compound; space group; method; result
B2BaSe4; I4/m; r²SCAN; EFG asymmetry parameter η at the Se site 0.54
Hf3Ir2Ga3; P-62m; r²SCAN; "EFG asymmetry parameter η at the Hf site 0.40; V_zz(Ga) -6.78 ×10²¹ V/m²; EFG asymmetry parameter η at the Ga site 0.03"
Tl2CdNiF6; Fm-3m; r2SCAN+U; EFG asymmetry parameter η at the F site 0.00
Al4Ca2Ge2Ni; I4/mmm; r²SCAN; "EFG asymmetry parameter η at the Al site 0.75; absolute value of the nuclear quadrupole coupling constant of aluminum 11.0 MHz; highest zero-field quadrupole resonance frequency of the Al nuclei 3.02 MHz; V_zz(Ge) 0.66 ×10²¹ V/m²; EFG asymmetry parameter η at the Ge site 0.00; absolute value of the nuclear quadrupole coupling constant of germanium 3.11 MHz"
RbLiMn2I8; P-3; r2SCAN+U+rVV10; "EFG asymmetry parameter η at the Mn site 0.00; absolute value of the nuclear quadrupole coupling constant of manganese 0.606 MHz; highest zero-field quadrupole resonance frequency of the Mn nuclei 0.182 MHz"
I8Li3MgNa3; R-3m; r2SCAN+rVV10; "EFG asymmetry parameter η at the Mg site 0.00; absolute value of the nuclear quadrupole coupling constant of magnesium 0.387 MHz; highest zero-field quadrupole resonance frequency of the Mg nuclei 0.116 MHz"
Cu3LaO12Ti4; Im-3; r2SCAN+U; "EFG asymmetry parameter η at the Ti site 0.00; absolute value of the nuclear quadrupole coupling constant of titanium 4.87 MHz; highest zero-field quadrupole resonance frequency of the Ti nuclei 1.04 MHz; V_zz(O) -2.72 ×10²¹ V/m²; EFG asymmetry parameter η at the O site 0.64; absolute value of the nuclear quadrupole coupling constant of oxygen 1.69 MHz"
ordered Mg0.5Zn0.5ZrRh2; R-3m; r²SCAN; "EFG asymmetry parameter η at the Zn site 0.00; absolute value of the nuclear quadrupole coupling constant of zinc 0.210 MHz; highest zero-field quadrupole resonance frequency of the Zn nuclei 0.063 MHz"